First-principles data

| Formula | Space group | Case | Functional | Remark | Result |
|---|---|---|---|---|---|
| weberite-type AlF7Na2Ni | - | - | r²SCAN+U | - | average atomic basin volume of sodium from Bader analysis 8.9 Å³; average atomic basin volume of nickel from Bader analysis 8.5 Å³; average atomic basin volume of aluminum from Bader analysis 3.0 Å³; average atomic basin volume of fluorine from Bader analysis 14.3 Å³ |
| trigonal GeMg2Rh3 | P-3m1 | - | DFT (r2SCAN) | metallic, and in good metals electrons carry most of the heat | bulk modulus divided by modulus of rigidity 1.88; speed of sound (longitudinal) 5.77 km/s; speed of sound (transverse waves) 3.22 km/s; mean acoustic wave velocity 3.58 km/s; Debye temperature 442 K; lower limit of lattice thermal conductivity 1.2 W/(m K) |
| monoclinic Ni(CH3O2N2)2·2H2O | C2/c | - | r²SCAN+U+rVV10 shifted to the HSE06 gap | - | refractive index nb at 589 nm 1.53; refractive index along c* at a wavelength of 589 nm 1.63; refractive index at 589 nm for light polarized along a 1.70 |
| orthorhombic Au4Si4Y3 | Immm | - | DFT (r2SCAN) | - | interband ε2 at 3 eV 12; interband ε2 at 5 eV 10 |
| Ti11Rh9Pt4 | Cmmm | - | DFT (r2SCAN) | - | closest Ti–Rh contact distance 2.57 Å; first-neighbor distance r(Ti–Ti) 2.60 Å; closest Ti–Pt contact distance 2.67 Å |
| cubic FeNi2O4 | Fd-3m | - | r²SCAN+U | - | average atomic basin volume of nickel from Bader analysis 7.8 Å³; average atomic basin volume of iron from Bader analysis 9.7 Å³; average atomic basin volume of oxygen from Bader analysis 11.3 Å³ |
| orthorhombic CoPt2W | Cmcm | at 6 GPa | v2-sregTM | - | calculated energy gap 0.0 eV |
| monoclinic Cu2Na3O6Sb | C2/m | - | DFT (r2SCAN) | - | elastic constant C46 13.0 GPa |
| rhombohedral Bi2SnTe4 | R-3m | - | r²SCAN+rVV10 | - | E_exfol 18.9 meV Å⁻²; exfoliation energy without dispersion correction 4.35 meV Å⁻² |
| monoclinic Bi2LaRh2 | P2_1/m | - | DFT (r2SCAN) | elastically unstable | elastic constant C44 19.7 GPa; elastic constant C55 19.5 GPa; elastic constant C66 0.5 GPa; elastic constant C15 6.5 GPa; elastic constant C25 5.4 GPa; elastic constant C35 -1.9 GPa |
| monoclinic As2H4NO7Sc | P2_1/c | silicon substituting for arsenic, site 4e at 0.13 0.59 0.83, in equilibrium with the phases into which the crystal would decompose | r²SCAN with HSE06 band edges | The perfect crystal gains by a distortion that a defect or a carrier set off in another calculation, so it is probably unstable at 0 K, and these numbers are for the undistorted form | formation energy E_f of the defect with charge +1 for a Fermi level at the top of the valence band 2.05 eV; formation energy E_f of the defect with charge 0 for a Fermi level at the top of the valence band 2.30 eV; formation energy E_f of the defect with charge -1 for a Fermi level at the top of the valence band 3.87 eV |
| tetragonal AlBa2Ge3Mg4 | P-4m2 | - | DFT (r2SCAN) | - | Ba 5p electron count per atom (filled states) 6.0; EF-referenced center of mass of the occupied Ba 5p partial DOS -13.53 eV; Al 3p electron count per atom (filled states) 2.8; EF-referenced center of mass of the occupied Al 3p partial DOS -1.77 eV; Ge 4s electron count per atom (filled states) 1.7; EF-referenced center of mass of the occupied Ge 4s partial DOS -8.01 eV |
| trigonal Co2Ir2Rh | P-3m1 | - | DFT (r2SCAN) | - | interband ε2 at 3 eV 18; interband ε2 at 5 eV 5.5 |
| Se4SnZr | - | 2D sheet | DFT (r2SCAN) | - | unit-cell edge length a 3.804 Å; b-axis lattice constant 6.713 Å; average nearest-neighbour interatomic distance 2.696 Å; thickness excluding van der Waals radii 3.152 Å; shortest Zr–X distance (X in the first shell) 2.693 Å; longest center-to-vertex distance in the Zr coordination polyhedron 2.748 Å |
| hexagonal GaInTi6 | P-6m2 | - | DFT (PBEsol) | - | shear modulus of elasticity 52 GPa; Young's modulus E 137 GPa |
| monoclinic PrNbO4(22-1)/orthorhombic Cu2MgSiSe4(010) interface | - | - | r²SCAN+rVV10 with HSE06 band edges | 4f levels left out | barrier height for holes going from PrNbO4 to Cu2MgSiSe4 -2.65 eV; barrier height for electrons going from Cu2MgSiSe4 to PrNbO4 0.47 eV |